We ran r2SCAN+rVV10 shifted to the HSE06 gap on tetragonal NaHg$_{2}$InS$_{4}$ [I$\bar{4}$2m] and found that its refractive index at 589 nm (across c) is 2.74 and its refractive index at 589 nm (along c) is 2.61.